Calculated properties

compound	space group	system	method	remark	result
Ca2GeS3	Immm	holes	r2SCAN + spin-orbit coupling	-	Seebeck coefficient (1e+18 cm⁻³ doping, 900 K) 723 μV K⁻¹; Seebeck coefficient (1e+19 cm⁻³ doping, 900 K) 525 μV K⁻¹; Seebeck coefficient (1e+20 cm⁻³ doping, 900 K) 326 μV K⁻¹; Seebeck coefficient (1e+21 cm⁻³ doping, 900 K) 124 μV K⁻¹
TlSe-type InGaTe2	-	holes	r2SCAN + spin-orbit coupling	The undoped crystal's own electrons and holes change the coefficient by 10 μV/K or more up to 10²⁰ per cm³ at 300 K, up to 10²⁰ at 600 K and up to 10²⁰ at 900 K, and the second set's often at heavier doping and lower temperature too. Those values, of which some even have their sign reversed, hang on the overlap, and on giving electrons and holes the same relaxation time. r2SCAN can close a real gap. HSE06 gives these bands a gap of 0.05 eV	Seebeck coefficient (1e+18 cm⁻³ doping, 900 K) -36 μV K⁻¹; Seebeck coefficient (1e+19 cm⁻³ doping, 900 K) -30 μV K⁻¹; Seebeck coefficient (1e+20 cm⁻³ doping, 900 K) 26 μV K⁻¹; Seebeck coefficient (1e+21 cm⁻³ doping, 900 K) 44 μV K⁻¹
rutile ZnF2	P42/mnm	n-type conduction	HSE06 + spin-orbit coupling	-	Seebeck coefficient (1e+18 cm⁻³ doping, 900 K) -535 μV K⁻¹; Seebeck coefficient (1e+19 cm⁻³ doping, 900 K) -338 μV K⁻¹; Seebeck coefficient (1e+20 cm⁻³ doping, 900 K) -156 μV K⁻¹
ScZrTaO6	P42nm	n-type conduction	HSE06 + spin-orbit coupling	-	Seebeck coefficient (1e+18 cm⁻³ doping, 900 K) -805 μV K⁻¹; Seebeck coefficient (1e+19 cm⁻³ doping, 900 K) -606 μV K⁻¹; Seebeck coefficient (1e+20 cm⁻³ doping, 900 K) -408 μV K⁻¹; Seebeck coefficient (1e+21 cm⁻³ doping, 900 K) -212 μV K⁻¹
In3SbS6	P21/m	n-type conduction	r2SCAN + spin-orbit coupling	-	Seebeck coefficient (1e+18 cm⁻³ doping, 900 K) -701 μV K⁻¹; Seebeck coefficient (1e+19 cm⁻³ doping, 900 K) -503 μV K⁻¹; Seebeck coefficient (1e+20 cm⁻³ doping, 900 K) -307 μV K⁻¹; Seebeck coefficient (1e+21 cm⁻³ doping, 900 K) -128 μV K⁻¹
YCuSeS	P3m1	holes	r2SCAN + spin-orbit coupling	-	Seebeck coefficient (1e+18 cm⁻³ doping, 900 K) 697 μV K⁻¹; Seebeck coefficient (1e+19 cm⁻³ doping, 900 K) 502 μV K⁻¹; Seebeck coefficient (1e+20 cm⁻³ doping, 900 K) 310 μV K⁻¹; Seebeck coefficient (1e+21 cm⁻³ doping, 900 K) 147 μV K⁻¹
Ba2Si	Pnma	electrons	r2SCAN + spin-orbit coupling	The undoped crystal's own electrons and holes change the coefficient by 10 μV/K or more up to 10¹⁸ per cm³ at 300 K, up to 10¹⁹ at 600 K and up to 10²⁰ at 900 K, and the second set's often at heavier doping and lower temperature too. Those values hang on the gap, and on giving electrons and holes the same relaxation time. r2SCAN usually makes a gap too narrow. HSE06 gives these bands a gap of 0.32 eV	Seebeck coefficient (1e+19 cm⁻³ doping, 900 K) -76 μV K⁻¹; Seebeck coefficient (1e+20 cm⁻³ doping, 900 K) -150 μV K⁻¹; Seebeck coefficient (1e+21 cm⁻³ doping, 900 K) -83 μV K⁻¹
BeZnSn2As4	I-4	holes	HSE06 + spin-orbit coupling	-	Seebeck coefficient (1e+18 cm⁻³ doping, 900 K) 604 μV K⁻¹; Seebeck coefficient (1e+19 cm⁻³ doping, 900 K) 411 μV K⁻¹; Seebeck coefficient (1e+20 cm⁻³ doping, 900 K) 229 μV K⁻¹; Seebeck coefficient (1e+21 cm⁻³ doping, 900 K) 99 μV K⁻¹
In6TeO12	R-3	holes	r2SCAN + spin-orbit coupling	The holes are so heavy that they may hop rather than move in bands, which the calculation assumes	Seebeck coefficient (1e+18 cm⁻³ doping, 900 K) 920 μV K⁻¹; Seebeck coefficient (1e+19 cm⁻³ doping, 900 K) 722 μV K⁻¹; Seebeck coefficient (1e+20 cm⁻³ doping, 900 K) 524 μV K⁻¹; Seebeck coefficient (1e+21 cm⁻³ doping, 900 K) 326 μV K⁻¹
MgGa2SnO6	R3	electrons	HSE06 + spin-orbit coupling	-	Seebeck coefficient (1e+18 cm⁻³ doping, 900 K) -472 μV K⁻¹; Seebeck coefficient (1e+19 cm⁻³ doping, 900 K) -278 μV K⁻¹; Seebeck coefficient (1e+20 cm⁻³ doping, 900 K) -110 μV K⁻¹
SrGaNbO5	C2/c	n-type conduction	r2SCAN + spin-orbit coupling	-	Seebeck coefficient (1e+18 cm⁻³ doping, 900 K) -760 μV K⁻¹; Seebeck coefficient (1e+19 cm⁻³ doping, 900 K) -562 μV K⁻¹; Seebeck coefficient (1e+20 cm⁻³ doping, 900 K) -368 μV K⁻¹; Seebeck coefficient (1e+21 cm⁻³ doping, 900 K) -193 μV K⁻¹
GaMoO4F	P4/nmm	electrons	r2SCAN + spin-orbit coupling	-	Seebeck coefficient (1e+18 cm⁻³ doping, 900 K) -757 μV K⁻¹; Seebeck coefficient (1e+19 cm⁻³ doping, 900 K) -559 μV K⁻¹; Seebeck coefficient (1e+20 cm⁻³ doping, 900 K) -361 μV K⁻¹; Seebeck coefficient (1e+21 cm⁻³ doping, 900 K) -168 μV K⁻¹
Ag2CdSnTe2Se2	Fmm2	electrons	HSE06 + spin-orbit coupling	-	Seebeck coefficient (1e+18 cm⁻³ doping, 900 K) -168 μV K⁻¹; Seebeck coefficient (1e+19 cm⁻³ doping, 900 K) -178 μV K⁻¹; Seebeck coefficient (1e+20 cm⁻³ doping, 900 K) -108 μV K⁻¹
PbCdO3	Pnma	electrons	r2SCAN + spin-orbit coupling	The undoped crystal's own electrons and holes change the coefficient by 10 μV/K or more up to 10¹⁸ per cm³ at 300 K, up to 10¹⁹ at 600 K and up to 10¹⁹ at 900 K, and the second set's often at heavier doping and lower temperature too. Those values hang on the gap, and on giving electrons and holes the same relaxation time. r2SCAN usually makes a gap too narrow	Seebeck coefficient (1e+18 cm⁻³ doping, 900 K) -107 μV K⁻¹; Seebeck coefficient (1e+19 cm⁻³ doping, 900 K) -105 μV K⁻¹; Seebeck coefficient (1e+20 cm⁻³ doping, 900 K) -69 μV K⁻¹
Cs2AgNbS4	Fddd	n-type conduction	HSE06 + spin-orbit coupling	-	Seebeck coefficient (1e+18 cm⁻³ doping, 900 K) -786 μV K⁻¹; Seebeck coefficient (1e+19 cm⁻³ doping, 900 K) -588 μV K⁻¹; Seebeck coefficient (1e+20 cm⁻³ doping, 900 K) -390 μV K⁻¹; Seebeck coefficient (1e+21 cm⁻³ doping, 900 K) -194 μV K⁻¹
NaLa2TaO6	P21/c	n-type conduction	r2SCAN + spin-orbit coupling	-	Seebeck coefficient (1e+18 cm⁻³ doping, 900 K) -795 μV K⁻¹; Seebeck coefficient (1e+19 cm⁻³ doping, 900 K) -597 μV K⁻¹; Seebeck coefficient (1e+20 cm⁻³ doping, 900 K) -398 μV K⁻¹; Seebeck coefficient (1e+21 cm⁻³ doping, 900 K) -200 μV K⁻¹